At the r²SCAN level, Sc<sub>2</sub>O<sub>2</sub>Te in No. 139 shows a m<sub>e</sub>* in the ab plane of 1.0 m_e and an electron effective mass along c of 31 m_e.
At the r²SCAN level, AlPaVO6 in P312 shows a m<sub>e</sub>* in the ab plane of 10 m_e and an electron effective mass along c of 20 m_e.
According to r2SCAN+rVV10, C12H18 in P-1 has a conduction-band effective mass at 20° from [1−10] of 1.5 m_e, an electron effective mass at 28° from the normal to the bc plane of 2.4 m_e and a conduction-band effective mass at 16° from [10−1] of 3.3 m_e.
According to r2SCAN+rVV10, C<sub>3</sub>H<sub>14</sub>F<sub>5</sub>N in No. 2 has a conduction-band effective mass at 20° from [11−1] of 0.72 m_e, a conduction-band effective mass at 16° from [1−10] of 0.80 m_e and a conduction-band effective mass at 12° from [011] of 0.91 m_e.
According to r2SCAN+rVV10, Cu<sub>3</sub>P<sub>2</sub>Se<sub>8</sub> in No. 164 has a m<sub>e</sub>* in the ab plane of 4.3 m_e and an electron effective mass along c of 16 m_e.
At the r²SCAN level, Cs<sub>2</sub>LiAu<sub>3</sub>F<sub>12</sub> in No. 148 shows a m<sub>e</sub>* in the ab plane of 28 m_e and an electron effective mass along c of 7.6 m_e.
According to r2SCAN+U, Na<sub>2</sub>LiCoF<sub>6</sub> in No. 87 has a m<sub>e</sub>* in the ab plane of 8.7 m_e and an electron effective mass along c of 6.2 m_e.
According to r2SCAN+rVV10, C<sub>6</sub>H<sub>6</sub>CuN<sub>8</sub>O<sub>4</sub> in No. 14 has a conduction-band effective mass at 24° from [101] of 42 m_e.
According to r²SCAN, RaIrF<sub>6</sub> in No. 148 has a m<sub>e</sub>* in the ab plane of 49 m_e and an electron effective mass along c of 35 m_e.
At the r2SCAN+rVV10 level, K2Li2UTe4 in C2/m shows an electron effective mass along a direction 3° from [100] of 2.4 m_e, a m<sub>e</sub>* at 3° from the ab-plane normal of 15 m_e and an electron mass parallel to the b-axis of 16 m_e.
At the r2SCAN+rVV10 level, P<sub>4</sub>O<sub>7</sub> (tetraphosphorus heptaoxide) in No. 14 shows an electron mass parallel to the b-axis of 1.1 m_e, an electron effective mass at 7° from the normal to the bc plane of 2.1 m_e and an electron effective mass m<sub>e</sub>* at 7° from c of 4.4 m_e.
At the r2SCAN+rVV10 level, Rb3Ac2USe6 in C2/m shows an electron mass parallel to the b-axis of 0.47 m_e, an electron effective mass along a direction 8° from [100] of 0.50 m_e and a m<sub>e</sub>* at 8° from the ab-plane normal of 0.65 m_e.
According to r2SCAN+rVV10, V<sub>2</sub>Te<sub>9</sub> in No. 15 has an electron effective mass m<sub>e</sub>* at 17° from c of 0.31 m_e, an electron mass parallel to the b-axis of 1.3 m_e and an electron effective mass at 17° from the normal to the bc plane of 2.7 m_e.
At the r²SCAN level, LiCr<sub>5</sub>Se<sub>8</sub> in No. 8 shows a conduction-band effective mass at 23° from [101] of 1.2 m_e, an electron mass parallel to the b-axis of 1.5 m_e and a conduction-band effective mass at 16° from [10−1] of 5.2 m_e.
According to r2SCAN+rVV10, C<sub>10</sub>H<sub>13</sub>NO in No. 1 has an a-axis electron effective mass of 0.83 m_e and a m<sub>e</sub>* at 10° from the ab-plane normal of 3.6 m_e.
According to r2SCAN+rVV10, Ba3MnUS6 in R-3c has a m<sub>e</sub>* in the ab plane of 27 m_e and an electron effective mass along c of 26 m_e.